Calculated properties

Cs4PbSn3Cl12 (Im-3m)
functional: r²SCAN shifted to the HSE06 gap+SOC
direct-transition absorption coefficient α(589 nm): 6.3 per μm
photovoltaic efficiency limit of a 0.5 μm film from direct optical transitions: 23.6 %

Ag4Au3In (C2/m, #12)
functional: r2SCAN meta-GGA
imaginary part of the dielectric constant due to interband transitions at 0.5 eV: 93
imaginary part of the dielectric constant due to interband transitions at 0.75 eV: 39
imaginary part of the dielectric constant due to interband transitions at 1 eV: 19
imaginary part of the dielectric constant due to interband transitions at 1.25 eV: 15
imaginary part of the dielectric constant due to interband transitions at 1.5 eV: 11
imaginary part of the dielectric constant due to interband transitions at 2 eV: 5.4

ordered Zn0.8Hg0.2Se0.2Te0.8 (P1, #1), ε_biax = +2.4% in the (001) plane, all other strains zero
functional: Stillinger-Weber (force field)
energy relative to the unstrained structure: 12.24 meV atom⁻¹
average in-plane normal stress (+ tensile, − compressive): 2.791 GPa

V3Co7 (C2/m, #12), ε_biax = +1% in the (100) plane, all other strains zero
functional: r2SCAN meta-GGA
computed band gap: 0.0 eV

Na2BaMn(PO4)2 (P-3m1, #164)
functional: HSE06 hybrid DFT
computed direct band gap: 5.44 eV

MnTe2O5(101) surface (Pbcn, #60)
functional: r²SCAN+U
surface formation energy: 0.4 J/m²

Nb2WVS8 (Pmm2, #25)
functional: r²SCAN+D3(BJ)-ATM
remark: doubtful
spin polarization around the Fermi energy: -26.83 %

R-3m LiRhO2(0001) on Fd-3m Si(110)
functional: r²SCAN+rVV10
interfacial work of separation: 1.14 J/m²
shortest nearest-neighbour distance across the interface: 1.62 Å
interface dipole (ID): -3.24 eV

BaTe (Pm-3m), holes
functional: r²SCAN+SOC
remark: The undoped crystal's own electrons and holes change the coefficient by 10 μV/K or more up to 10¹⁸ per cm³ at 900 K, and the second set's often at heavier doping and lower temperature too. Those values hang on the gap, and on giving electrons and holes the same relaxation time. r2SCAN usually makes a gap too narrow. HSE06 gives these bands a gap of 1.42 eV
highest power factor normalised by the relaxation time at 300 K with a Seebeck coefficient of magnitude no less than 100 microvolts per K: 14 ×10¹⁰ W/(m K² s)

Ba3Ag2In (Cmmm, #65)
functional: r2SCAN meta-GGA
G: 13.7 GPa
Young's modulus of elasticity: 34.7 GPa
Poisson ratio (ν): 0.27
crystallographic density D_x: 5.76 g/cc
B: 24.8 GPa
A^U: 0.14

Lu2WO6 (C2/c, #15)
functional: r2SCAN meta-GGA
Lu 5d orbital occupancy per atom: 1.1
centre of gravity of the occupied Lu 5d states with respect to the top of the valence band: -3.46 eV
Lu 4f orbital occupancy per atom: 14
centre of gravity of the occupied Lu 4f states with respect to the top of the valence band: -2.26 eV
W 5d orbital occupancy per atom: 3.1
centre of gravity of the occupied W 5d states with respect to the top of the valence band: -5.32 eV

ordered EuGa0.5Al0.5 (R3m, #160)
functional: optB86b-vdW+U
net spin moment: 3.8 Bohr magnetons per atom

CsCl-type TmCd (Pm-3m, #221)
functional: HSEsol
B_0: 69 GPa

LiOH(001) with an Ir(100) overlayer
functional: r²SCAN+rVV10
remark: this method failed a lab check: work of separation
interfacial work of separation: 0.566 J/m²

BiSeCl (R3m, #160)
functional: HSE06+D3(BJ)
computed direct gap E_g,dir: 1.973 eV

Fe3(HPO4)4·4H2O (P21/c)
functional: r²SCAN+U
O 2p orbital occupancy per atom: 5.1
centre of gravity of the occupied O 2p states with respect to the top of the valence band: -4.70 eV

SnTe3O8 (Ia-3), Al on Sn's site
functional: r²SCAN with HSE06 band edges
remark: further charges may be stable
(0/-1) thermodynamic transition level above the valence band edge: 0.98 eV
(0/-1) thermodynamic transition level below the conduction band edge: 3.67 eV

ScRuAl3 (Pm-3m, #221)
functional: r2SCAN meta-GGA
B_0: 131 GPa

LaIrP (I41md, #109)
functional: r2SCAN meta-GGA
electron-phonon interaction constant λ_el-ph: 0.81
partial λ of the lowest three phonon branches relative to λ_tot: 29 %
superconducting transition temperature: 5.4 K
superconducting critical temperature T_c (anisotropic calculation): 5.4 K
McMillan T_c: 5.8 K
superconducting transition temperature from the Allen–Dynes formula: 6.1 K
measured: electron–phonon coupling constant 0.67, superconducting temperature 5.3 K

ordered AlAs0.5Sb0.5 (P3m1, #156)
functional: DFT (PBEsol)
atomic volume: 26 Å3/atom

GaAs, C–Mg complex (C_As–Mg_Ga)
functional: HSE06 hybrid DFT
magnetic moment (q = -2): 0 μ_B

Hf3Pt4Bi2Sb2 (I-42m, #121)
functional: r²SCAN+SOC
remark: The undoped crystal's own electrons and holes change the coefficient by 10 μV/K or more up to 10¹⁸ per cm³ at 600 K and up to 10¹⁹ at 900 K, and the second set's often at heavier doping and lower temperature too. Those values, of which some even have their sign reversed, hang on the gap, and on giving electrons and holes the same relaxation time. HSE06 gives these bands a gap of 0.71 eV
intrinsic conductivity per unit relaxation time (σ/τ) at T = 300 K: 5.8e-05 ×10¹⁸ per Ω m s
intrinsic conductivity per unit relaxation time (σ/τ) at T = 600 K: 0.031 ×10¹⁸ per Ω m s
intrinsic conductivity per unit relaxation time (σ/τ) at T = 900 K: 0.32 ×10¹⁸ per Ω m s

La3Mn2Sb3O14 (R-3m), neutral La vacancy, La-rich
functional: r²SCAN+U
total magnetic moment change ΔM: 3 μ_B

Nd2Zn6Ge3 (P-62m, #189)
functional: r2SCAN meta-GGA
C11: 168 GPa
C12: 49.3 GPa
C13: 46.1 GPa
C33: 156 GPa
C44: 57.0 GPa

EuV2PoO8 (I-4m2)
functional: r2SCAN meta-GGA
Po 6p orbital occupancy per atom: 1.5
centre of gravity of the occupied Po 6p states with respect to the top of the valence band: -7.53 eV
O 2p orbital occupancy per atom: 4.8
centre of gravity of the occupied O 2p states with respect to the top of the valence band: -5.04 eV

monoclinic GaAlO3
functional: r2SCAN meta-GGA
heat of formation: -2.7 eV/atom

TaVGeC (P63mc, #186)
functional: r2SCAN meta-GGA
carbon electric field gradient (V_zz): 0.13 ×10²¹ V/m²
C quadrupolar asymmetry parameter η_Q: 0.00

Rb2Pb3Br8 (C2/m)
functional: r²SCAN+rVV10
Rb 4p orbital occupancy per atom: 6.0
centre of gravity of the occupied Rb 4p states with respect to the top of the valence band: -9.39 eV
Pb 6s orbital occupancy per atom: 2.0
centre of gravity of the occupied Pb 6s states with respect to the top of the valence band: -6.16 eV
Pb 6p orbital occupancy per atom: 1.4
Br 4p orbital occupancy per atom: 5.5

Ba2InNbO6 (Fm-3m, #225), N incorporated on the O sublattice (N_O)
functional: DD-RSH-CAM
remark: further charges may be stable
(+3/+2) thermodynamic transition level above the valence band edge: 1.48 eV
(+3/+2) thermodynamic transition level below the conduction band edge: 4.80 eV
(+2/0) thermodynamic transition level above the valence band edge: 2.42 eV
(+2/0) thermodynamic transition level below the conduction band edge: 3.86 eV
(0/-1) thermodynamic transition level above the valence band edge: 2.60 eV
(0/-1) thermodynamic transition level below the conduction band edge: 3.68 eV

Mg3CrRh4 (P4/mmm, #123)
functional: r2SCAN meta-GGA
Cr 3d orbital occupancy per atom: 4.8
occupied Cr 3d band center relative to the Fermi level: -2.23 eV
Rh 4d orbital occupancy per atom: 8.7
occupied Rh 4d band center relative to the Fermi level: -2.20 eV

Ba2PrSbO6 (Fm-3m)
functional: r2SCAN meta-GGA
n-type DOS effective mass: 0.39 m₀
N_C (300 K): 6.1e+18 cm⁻³
energy separation to the next conduction band: 0.14 eV
hole effective mass m_p*: 2.5 m₀
density of states effective mass of holes: 8.1 m₀
N_V (300 K): 5.8e+20 cm⁻³

CdI2-type TiCl2 (P-3m1), (11-21) surface, ending in half a plane of Cl over half a plane of Ti, half a plane of Cl and Cl
functional: r²SCAN+U+rVV10
μ_loc (topmost Ti atoms): 1.50 μ_B